First-principles data

Q: What does DFT-r2SCAN give for Co4Rh3 (I4/mmm)?
A: The unscreened Drude plasma frequency ħω_p is 6.64 eV, the lowest unscreened intraband plasma energy over electric-field directions is 5.40 eV, the localised surface plasmon Q factor (−ε_1/ε_2) for 633 nm light is 0.58, the solar absorptance at zero transmittance is 26 %, the VLT (10 nm film) is 16 % and the hyperbolic bandwidth is 0.00 eV.

Task: estimate the DFT-r2SCAN result for tetragonal Sr2Au3Zn4Bi (#115).
Answer: unscreened Drude plasma frequency ħω_p 3.96 eV, lowest unscreened intraband plasma energy over electric-field directions 1.74 eV, energy of the lowest-lying plasmon 10.90 eV, localised surface plasmon Q factor (−ε_1/ε_2) for 633 nm light 0.42, solar absorptance at zero transmittance 34 % and VLT (10 nm film) 23 %

Task: estimate the DFT-r2SCAN result for orthorhombic ordered Mg0.5Zn2.5Au (#71).
Answer: unscreened Drude plasma frequency ħω_p 7.49 eV, lowest unscreened intraband plasma energy over electric-field directions 7.21 eV, energy of the lowest-lying plasmon 10.13 eV, localised surface plasmon Q factor (−ε_1/ε_2) for 633 nm light 1.0, solar absorptance at zero transmittance 21 % and VLT (10 nm film) 20 %

Task: estimate the DFT-r2SCAN result for orthorhombic HfRuRhZn (#47).
Answer: unscreened Drude plasma frequency ħω_p 4.61 eV, lowest unscreened intraband plasma energy over electric-field directions 4.26 eV, energy of the lowest-lying plasmon 14.10 eV, solar absorptance at zero transmittance 47 %, VLT (10 nm film) 21 % and hyperbolic bandwidth 0.00 eV